PBEsol+DMFT gives NbCoNiAl (space group P42/mmc) an electronic heat capacity coefficient γ of 15.832 mJ/(mol K²).
r²SCAN gives MnFeSb (space group Pnma) an energy above hull of 119 meV/atom, a cohesive energy of 3.52 eV/atom, a states at Fermi level of 0.32 per eV per atom, an unenhanced Sommerfeld coefficient of 2.25 mJ/(mol K²), a density of 7.24 g/cm³ and a formation energy with spin-orbit coupling of -0.035 eV/atom.
PBEsol+DMFT predicts that TiZnAl (space group #187) has an electronic heat capacity coefficient γ of 3.744 mJ/(mol K²).
r2SCAN, quasi-harmonic to first order, at constant pressure, with the electrons' part, if any predicts that ZrTi4C5 (space group R-3m) has a heat capacity at constant pressure at 300 K by r2SCAN of 180 J/(mol K).
r2SCAN+rVV10 gives La3AgSnSe7 (space group #173) an isochoric heat capacity (50 K) of 130 J/(mol K), an isochoric heat capacity (100 K) of 227 J/(mol K), an isochoric heat capacity (200 K) of 277 J/(mol K), an isochoric heat capacity (298 K) of 289 J/(mol K), an isochoric heat capacity (600 K) of 296 J/(mol K) and an isochoric heat capacity (1000 K) of 299 J/(mol K).
PBEsol+DMFT predicts that VPd6Au2 (space group #12) (sheared by +1.5% between the [001] and [010] axes) has an electronic heat capacity coefficient γ of 44.325 mJ/(mol K²).
r²SCAN predicts that La2FeGa6 (space group #225) has an energy above hull of 59 meV/atom, a cohesive energy of 3.84 eV/atom, a states at Fermi level of 0.32 per eV per atom, an unenhanced Sommerfeld coefficient of 6.84 mJ/(mol K²) and a density of 6.92 g/cm³.
r²SCAN gives Ba3In2Sn4 (space group #12) an energy above hull of 20 meV/atom, a cohesive energy of 3.34 eV/atom, a states at Fermi level of 0.13 per eV per atom, an unenhanced Sommerfeld coefficient of 2.70 mJ/(mol K²), a density of 5.96 g/cm³ and a formation energy with spin-orbit coupling of -0.683 eV/atom.
r²SCAN gives YSc12Al3 (space group P4/mmm) an energy above hull of 70 meV/atom, a cohesive energy of 4.10 eV/atom, a states at Fermi level of 0.89 per eV per atom, an unenhanced Sommerfeld coefficient of 33.6 mJ/(mol K²) and a density of 3.18 g/cm³.
r2SCAN, harmonic, at constant volume gives NaCl-type scandium monosulfide (ScS) a harmonic heat capacity at 298 K by r2SCAN of 44.8 J/(mol K).
PBEsol+DMFT gives Ti3VCN3 (space group #25) an electronic heat capacity coefficient γ of 12.624 mJ/(mol K²).
r²SCAN gives Ti2PdPtCu2Ga2 (space group #115) an energy above hull of 39 meV/atom, a cohesive energy of 4.63 eV/atom, a states at Fermi level of 0.40 per eV per atom, an unenhanced Sommerfeld coefficient of 7.60 mJ/(mol K²), a density of 9.68 g/cm³ and a formation energy with spin-orbit coupling of -0.551 eV/atom.
r²SCAN gives Co2MoGa (space group P4/mmm) an energy above hull of 65 meV/atom, a cohesive energy of 4.54 eV/atom, a states at Fermi level of 0.33 per eV per atom, an unenhanced Sommerfeld coefficient of 3.12 mJ/(mol K²) and a density of 9.41 g/cm³.
PBEsol+DMFT gives Mo3S2Te4 (space group #156) an electronic heat capacity coefficient γ of 7.686 mJ/(mol K²).
r²SCAN gives BaInSi (space group P63/mmc) an energy above hull of 70 meV/atom, a cohesive energy of 3.52 eV/atom, a states at Fermi level of 0.48 per eV per atom, an unenhanced Sommerfeld coefficient of 3.42 mJ/(mol K²) and a density of 5.06 g/cm³.
r2SCAN+U predicts that βI-lithium cobalt silicate (Li2CoSiO4) has a vibrational entropy (50 K) of 4.8 J/(mol K), a vibrational entropy (100 K) of 22.4 J/(mol K), a vibrational entropy (200 K) of 70.4 J/(mol K), a vibrational entropy (298 K) of 117.6 J/(mol K), a vibrational entropy (600 K) of 228.8 J/(mol K) and a vibrational entropy (1000 K) of 324.0 J/(mol K).